DFT results

Q: What does DFT (r2SCAN) give for V4WCr5 (space group P4/mmm) (remark: metallic, and in good metals electrons carry most of the heat)?
A: The ratio of bulk modulus to shear modulus is 2.15, the longitudinal speed of sound is 5.61 km/s, the shear-wave speed c_s is 3.01 km/s, the average elastic wave velocity v_m is 3.36 km/s, the θ_D is 427 K and the minimum phonon thermal conductivity is 1.2 W/m·K.

Task: estimate the DFT (r2SCAN) result for Ba2CaO2F2 (space group I4/mmm).
Answer: ratio of bulk modulus to shear modulus 2.31, longitudinal speed of sound 4.74 km/s, shear-wave speed c_s 2.48 km/s, average elastic wave velocity v_m 2.78 km/s, θ_D 311 K and minimum phonon thermal conductivity 0.76 W/m·K

Task: estimate the r2SCAN+rVV10 result for elpasolite Cs2NaYBr6 (space group Fm-3m).
Answer: ratio of bulk modulus to shear modulus 1.76, longitudinal speed of sound 3.01 km/s, shear-wave speed c_s 1.71 km/s, average elastic wave velocity v_m 1.90 km/s, θ_D 173 K and minimum phonon thermal conductivity 0.33 W/m·K

Q: What does DFT (r2SCAN) give for TiTaP (space group Pnma) (remark: metallic, and in good metals electrons carry most of the heat)?
A: The ratio of bulk modulus to shear modulus is 1.81, the longitudinal speed of sound is 6.01 km/s, the shear-wave speed c_s is 3.39 km/s, the average elastic wave velocity v_m is 3.77 km/s, the θ_D is 451 K and the minimum phonon thermal conductivity is 1.2 W/m·K.

Task: estimate the DFT (r2SCAN) result for La5Cu2Zn (space group I4/mcm) (remark: metallic, and in good metals electrons carry most of the heat).
Answer: ratio of bulk modulus to shear modulus 2.76, longitudinal speed of sound 2.97 km/s, shear-wave speed c_s 1.47 km/s, average elastic wave velocity v_m 1.65 km/s, θ_D 162 K and minimum phonon thermal conductivity 0.36 W/m·K

Task: estimate the DFT (r2SCAN) result for VNi3Ga2 (space group P4/mmm) (remark: metallic, and in good metals electrons carry most of the heat).
Answer: ratio of bulk modulus to shear modulus 3.14, longitudinal speed of sound 5.53 km/s, shear-wave speed c_s 2.62 km/s, average elastic wave velocity v_m 2.94 km/s, θ_D 383 K and minimum phonon thermal conductivity 1.1 W/m·K

Task: estimate the DFT (r2SCAN) result for ScFePt2 (space group P4/mmm) (remark: metallic, and in good metals electrons carry most of the heat).
Answer: ratio of bulk modulus to shear modulus 2.36, longitudinal speed of sound 4.56 km/s, shear-wave speed c_s 2.37 km/s, average elastic wave velocity v_m 2.66 km/s, θ_D 318 K and minimum phonon thermal conductivity 0.84 W/m·K

Task: estimate the DFT (r2SCAN) result for TiNb4Ir5 (space group P4/mmm) (remark: metallic, and in good metals electrons carry most of the heat).
Answer: ratio of bulk modulus to shear modulus 2.50, longitudinal speed of sound 5.31 km/s, shear-wave speed c_s 2.72 km/s, average elastic wave velocity v_m 3.04 km/s, θ_D 362 K and minimum phonon thermal conductivity 0.96 W/m·K

Task: estimate the DFT (r2SCAN) result for Sc2HfCu4Si4 (space group Immm) (remark: metallic, and in good metals electrons carry most of the heat).
Answer: ratio of bulk modulus to shear modulus 1.50, longitudinal speed of sound 6.38 km/s, shear-wave speed c_s 3.79 km/s, average elastic wave velocity v_m 4.19 km/s, θ_D 510 K and minimum phonon thermal conductivity 1.3 W/m·K

Task: estimate the DFT (r2SCAN) result for MgGa2TeS6 (space group C2/c).
Answer: ratio of bulk modulus to shear modulus 1.90, longitudinal speed of sound 4.86 km/s, shear-wave speed c_s 2.71 km/s, average elastic wave velocity v_m 3.01 km/s, θ_D 321 K and minimum phonon thermal conductivity 0.73 W/m·K

Q: What does DFT (r2SCAN) give for La2GeSi2 (space group Cmcm) (remark: metallic, and in good metals electrons carry most of the heat)?
A: The ratio of bulk modulus to shear modulus is 1.86, the longitudinal speed of sound is 4.72 km/s, the shear-wave speed c_s is 2.64 km/s, the average elastic wave velocity v_m is 2.94 km/s, the θ_D is 304 K and the minimum phonon thermal conductivity is 0.67 W/m·K.

Task: estimate the DFT (r2SCAN) result for Ba2Ir2Sn (space group C2/c) (remark: metallic, and in good metals electrons carry most of the heat).
Answer: ratio of bulk modulus to shear modulus 2.38, longitudinal speed of sound 3.32 km/s, shear-wave speed c_s 1.72 km/s, average elastic wave velocity v_m 1.93 km/s, θ_D 191 K and minimum phonon thermal conductivity 0.42 W/m·K